At the r²SCAN level, Ti2V2Al (space group C2/m) shows a quadrupole coupling size (V) of 3.15 MHz, a highest NQR line (V) of 0.674 MHz, a field gradient Vzz (Al) of 2.09 ×10²¹ V/m², a field gradient's asymmetry (Al) of 0.19, a quadrupole coupling size (Al) of 7.40 MHz and a highest NQR line (Al) of 2.20 MHz. According to r2SCAN+rVV10, Rb2NaYCl6 (space group P21/c) has a quadrupole coupling size (Na) of 0.190 MHz, a highest NQR line (Na) of 0.098 MHz, a field gradient Vzz (Y) of 0.36 ×10²¹ V/m² and a field gradient's asymmetry (Y) of 0.82. At the r2SCAN+rVV10 level, C9H10ClNO2 (space group P-1) shows a quadrupole coupling size (Cl) of 3.50 MHz and a highest NQR line (Cl) of 1.81 MHz. According to r2SCAN+rVV10, KZnSbS3 (space group P21/m) has a quadrupole coupling size (Zn) of 4.35 MHz, a highest NQR line (Zn) of 1.24 MHz, a field gradient Vzz (Sb) of -22.9 ×10²¹ V/m², a field gradient's asymmetry (Sb) of 0.08, a quadrupole coupling size (Sb) of 301 MHz and a highest NQR line (Sb) of 90.2 MHz. According to r²SCAN, Hf3Co2NiGa3 (space group P-62m) has a quadrupole coupling size (Co) of 92.0 MHz, a highest NQR line (Co) of 19.7 MHz, a field gradient Vzz (Ni) of 4.24 ×10²¹ V/m², a field gradient's asymmetry (Ni) of 0.00, a quadrupole coupling size (Ni) of 16.6 MHz and a highest NQR line (Ni) of 8.31 MHz. At the r2SCAN+rVV10 level, K2SrCdBiSb (space group Pmc21) shows a quadrupole coupling size (Sb) of 264 MHz and a highest NQR line (Sb) of 70.9 MHz. At the r2SCAN+rVV10 level, C14H15BrO4S (space group P-1) shows a quadrupole coupling size (Br) of 547 MHz and a highest NQR line (Br) of 274 MHz. At the r²SCAN level, Hf3NiAl3Si2 (space group P-62m) shows a quadrupole coupling size (Ni) of 13.2 MHz, a highest NQR line (Ni) of 6.58 MHz, a field gradient Vzz (Al) of -1.31 ×10²¹ V/m², a field gradient's asymmetry (Al) of 0.51, a quadrupole coupling size (Al) of 4.66 MHz and a highest NQR line (Al) of 1.34 MHz.